First-principles data

Within HSE06, Tl2HgSiSe4 (I-42m) is found to have a volume of the conventional unit cell of 449.0 Å³, a number of atoms in the cell of 16 and a volume per atom of 28.06 Å³.